DFT results

formula & space group & system & functional & average distance from Pt to its 12 nearest neighbors [Å] & average distance from Ni to its 12 nearest neighbors [Å] \\
\hline
NiPtAu$_{2}$Ag$_{4}$ & Pc, #7 & SL with (m, n) = (2, 2) & DFT (r2SCAN) & 2.818 & 2.800 \\